Simulation summary

Compound, Symmetry, Case, Theory, Remark, Result
stannite Ag2ZnSnTe4, -, -, r2SCAN+rVV10, -, Ag-4d N(E_F) per eV per Ag atom 0.007; Zn-3d N(E_F) per eV per Zn atom 0.001; Sn-5s N(E_F) per eV per Sn atom 0.001; Sn-5p N(E_F) per eV per Sn atom 0.00; Te-5s N(E_F) per eV per Te atom 0.00; Te-5p N(E_F) per eV per Te atom 0.018
Ni2Sc2O7, Fd-3m, "F on O's site, site 48f at 0.34 0.12 0.12", r2SCAN with HSE06 band edges, further charges may be stable, no. of unpaired e⁻ (charge +1) 0.00; no. of unpaired e⁻ (charge 0) 1
C16H11NOS2, P-1, -, r2SCAN+rVV10, -, energy above hull (E_hull) 221 meV atom⁻¹; cohesive energy 5.26 eV/atom; density 1.52 g/cm3
Eu3GaO6, Cmc2_1, -, r²SCAN, -, G 58.2 GPa; E 153 GPa; Poisson coefficient 0.31; density 7.33 g/cm3; hydrostatic bulk modulus 132 GPa; universal anisotropy 0.28
Cu2S, Pn-3m, -, LDA, -, min. optical phonon freq. at Γ (imag. as negative) -52.91 cm⁻¹
Cu2C2N2TeSe, P3m1, -, MS2, doubtful: it includes the strain energy of another functional's geometry, formation energy from the elements 0.42 eV/atom
PdAu14As, Amm2, -, r²SCAN, -, mean net atomic charge of Pd from Bader analysis 0.06 e; mean net atomic charge of Au from Bader analysis -0.02 e; mean net atomic charge of As from Bader analysis 0.22 e
Bi(N3)3(102) surface, P-1, -, r²SCAN, -, γ_surf 0.21 J m⁻²